DFT results

Calculations on Tm10Mn13C18 [I-43m] with r2SCAN meta-GGA yield a density of states at the Fermi energy of 0.28 per eV per atom.
Calculations on tetragonal NbVCo2 [P4/mmm] with r2SCAN meta-GGA yield a density of states at the Fermi energy of 0.46 per eV per atom.